DFT results

[r²SCAN] Fe2U3C5 (I4/mmm, tetragonal): distance between nearest carbon atoms = 1.46 Å, shortest Fe–C distance = 2.19 Å, shortest U–C distance = 2.33 Å
[r2SCAN+rVV10] Np3PbNa2S8 (R3m, rhombohedral): shortest Np–S distance = 2.65 Å, shortest Na–S distance = 2.74 Å, shortest Pb–S distance = 2.75 Å
[r2SCAN+rVV10] CH14CoN11O7 (I41md, tetragonal): shortest O–H distance = 0.97 Å, shortest N–H distance = 1.02 Å, shortest O–N distance = 1.23 Å, distance between nearest nitrogen atoms = 1.32 Å, shortest C–N distance = 1.33 Å, shortest Co–N distance = 1.92 Å
[r²SCAN] CoMgLa2 (C2/m, monoclinic): shortest La–Co distance = 2.68 Å, shortest Mg–Co distance = 2.78 Å
[r2SCAN+rVV10] PuSrLi2Br8 (P-1, triclinic): shortest Li–Br distance = 2.49 Å, shortest Pu–Br distance = 2.72 Å, shortest Sr–Br distance = 2.99 Å
[r²SCAN] Pd3AgNa4O8 (C2/m, monoclinic): shortest Pd–O distance = 2.03 Å, shortest Ag–O distance = 2.14 Å, shortest Na–O distance = 2.24 Å
[r²SCAN] InFe2Zr6 (Immm, orthorhombic): distance between nearest iron atoms = 2.45 Å, shortest Zr–Fe distance = 2.61 Å, shortest Fe–In distance = 2.92 Å, shortest Zr–In distance = 2.99 Å
[r²SCAN] In3Ir2TiHf2 (Amm2, orthorhombic): shortest Ti–Ir distance = 2.69 Å, shortest Hf–Ir distance = 2.75 Å, shortest Ir–In distance = 2.89 Å
[r2SCAN+rVV10] C10H7ClN4O7 (P-1, triclinic): shortest H–O distance = 1.01 Å, shortest H–N distance = 1.04 Å, shortest C–H distance = 1.08 Å, shortest O–N distance = 1.22 Å, shortest C–O distance = 1.23 Å, shortest C–N distance = 1.30 Å
[r²SCAN] MgBiTeO6 (P-31c, trigonal): shortest Te–O distance = 1.93 Å, shortest Mg–O distance = 2.06 Å, shortest Bi–O distance = 2.27 Å
[r²SCAN] Ni3Ca2N2 (Cmce, orthorhombic): shortest Ni–N distance = 1.78 Å, shortest Ca–N distance = 2.44 Å
[r2SCAN+rVV10] PdC10N2H10I2 (C2/m): shortest H–C distance = 1.08 Å, shortest N–C distance = 1.34 Å, shortest N–Pd distance = 2.02 Å, shortest Pd–I distance = 2.64 Å